Simulation summary

r²SCAN gives TbPdTl (P-62m) an EFG V$_{zz}$ (Tl) of -18.5 ×10²¹ V/m² and an EFG asymmetry parameter η at the Tl site of 0.28.
r²SCAN predicts that CaY(BO3)2 (R-3) has a bulk elastic modulus of 102 GPa.